First-principles data

crystal, space group, functional, result
YScGaN3, I4mm, DFT-PBEsol, unit-cell volume (Z = 2) 144.3 Å³
perovskite LaLuO3, -, HSEsol, unit cell volume (20 atoms) 286.1 Å³
Ta6CrRu, I4/mmm, DFT-PBEsol, volume of the conventional unit cell 260.3 Å³; number of atoms in the cell 16
GeTeCl2, Pnna, r2SCAN+rVV10, unit-cell volume (16 atoms) 506.2 Å³
Li7CuFe2O10, C2, DFT-r2SCAN, unit cell volume (40 atoms) 327.2 Å³
BiSbTe3, R-3m, DFT (LDA), volume of the unit cell (hexagonal axes) 968.1 Å³; number of atoms in the cell 30
RbCsCuBr4, I-4m2, DFT-PBEsol, unit cell volume 525.6 Å³; number of formula units Z 2
GeTa2SbS4, P-3m1, vdW-DF3-opt2, volume of the conventional unit cell (8 atoms) 160.9 Å³
Ni12AlP3, P4/mmm, DFT-HSE06, unit-cell volume 166.4 Å³; number of formula units Z 1
RuAgZn2, P4/mmm, DFT-r2SCAN, unit-cell volume 56.60 Å³; number of formula units Z 1
LiZn2InS4, I-42m, DFT-HSE06, unit cell volume (16 atoms) 339.2 Å³
CuZr, R-3m, MACE-MPA-0 (machine-learned potential), "unit cell volume (hexagonal axes, Z = 3) 110.3 Å³"